Simulation summary

EuGa2Se4 (space group Fddd, No. 70) by r2SCAN+D3 -> unit cell volume 5797 Å³, number of atoms in the cell 224
SeSiTi (space group P4/nmm, No. 129) by r2SCAN+rVV10 -> unit cell volume (6 atoms) 97.44 Å³